Computed values

We ran r2SCAN on ScRhTe (scandium rhodium telluride) (P6_3mc) (elements: metals) (remark: another defect is cheaper) and found that its lowest energy change on exchanging the positions of two dissimilar atoms is 3.94 eV.